Calculated properties

With r2SCAN+U+rVV10, we obtain for Tl3VCl6 in P21/c a VB effective density of states at 300 K of 1e+20 cm^-3, an energy separation to the next valence band of the same spin of 0.09 eV and an absolute energy difference between the majority- and minority-spin VBMs of 0.53 eV.

Calculations on GdInTeO6 in #149 with DFT-r2SCAN yield a VB effective density of states at 300 K of 6.8e+20 cm^-3, an energy separation to the next valence band of the same spin of 0.00 eV and an absolute energy difference between the majority- and minority-spin VBMs of 0.02 eV.

Calculations on Np2H2I3Cl in #156 with r2SCAN+rVV10 yield a VB effective density of states at 300 K of 5.3e+20 cm^-3, an energy separation to the next valence band of the same spin of 0.00 eV and an absolute energy difference between the majority- and minority-spin VBMs of 1.61 eV.

With r2SCAN+rVV10, we obtain for K3BaI4 in P63/mmc a VB effective density of states at 300 K of 3.1e+19 cm^-3 and an energy separation to the next valence band of the same spin of 0.00 eV.

Calculations on Ba2MnB6O12 in #148 with r2SCAN+U yield a VB effective density of states at 300 K of 3.8e+20 cm^-3, an energy separation to the next valence band of the same spin of 0.04 eV and an absolute energy difference between the majority- and minority-spin VBMs of 1.74 eV.

Calculations on V2Se3 in P1 with DFT-r2SCAN yield a VB effective density of states at 300 K of 2.2e+20 cm^-3, an energy separation to the next valence band of the same spin of 0.06 eV and an absolute energy difference between the majority- and minority-spin VBMs of 0.35 eV.

With r2SCAN+rVV10, we obtain for RbLiIrCl6 in P312 a VB effective density of states at 300 K of 1.5e+20 cm^-3, an energy separation to the next valence band of the same spin of 0.08 eV and an absolute energy difference between the majority- and minority-spin VBMs of 0.18 eV.

Calculations on MgMn4O8 in #44 with r2SCAN+U yield a VB effective density of states at 300 K of 1.9e+20 cm^-3, an energy separation to the next valence band of the same spin of 1.44 eV and an absolute energy difference between the majority- and minority-spin VBMs of 0.09 eV.

Calculations on Na3CePu3S8 in R-3m with r2SCAN+rVV10 yield a VB effective density of states at 300 K of 9.5e+20 cm^-3, an energy separation to the next valence band of the same spin of 0.00 eV and an absolute energy difference between the majority- and minority-spin VBMs of 1.48 eV.

Calculations on LaCrF7 in P21/c with r2SCAN+U yield a VB effective density of states at 300 K of 1.2e+21 cm^-3, an energy separation to the next valence band of the same spin of 0.00 eV and an absolute energy difference between the majority- and minority-spin VBMs of 1.31 eV.

Calculations on C30H16Cl2CuN4O4 in #2 with r2SCAN+rVV10 yield a VB effective density of states at 300 K of 4.1e+20 cm^-3, an energy separation to the next valence band of the same spin of 0.26 eV and an absolute energy difference between the majority- and minority-spin VBMs of 0.30 eV.

Calculations on Tl2NpW3O12 in #166 with DFT-r2SCAN yield a VB effective density of states at 300 K of 2.3e+20 cm^-3, an energy separation to the next valence band of the same spin of 0.00 eV and an absolute energy difference between the majority- and minority-spin VBMs of 1.46 eV.

With r2SCAN+U+rVV10, we obtain for TlTiSnCl6 in #15 a VB effective density of states at 300 K of 4.3e+19 cm^-3, an energy separation to the next valence band of the same spin of 0.01 eV and an absolute energy difference between the majority- and minority-spin VBMs of 0.76 eV.

With r2SCAN+U, we obtain for CsMn(HSO4)(SO4)·2H2O in #1 a VB effective density of states at 300 K of 5.6e+20 cm^-3, an energy separation to the next valence band of the same spin of 0.15 eV and an absolute energy difference between the majority- and minority-spin VBMs of 1.24 eV.

Calculations on Ti8O15 in #1 with r2SCAN+U yield a VB effective density of states at 300 K of 3.8e+20 cm^-3, an energy separation to the next valence band of the same spin of 0.07 eV and an absolute energy difference between the majority- and minority-spin VBMs of 0.11 eV.

Calculations on C10H18CoN2O8 in #14 with r2SCAN+rVV10 yield a VB effective density of states at 300 K of 6.6e+20 cm^-3, an energy separation to the next valence band of the same spin of 0.00 eV and an absolute energy difference between the majority- and minority-spin VBMs of 0.25 eV.